Computed values

Na2CoS2 (space group Ibam); PBEsol; unit-cell volume: 385.0 Å³; number of atoms in the cell: 20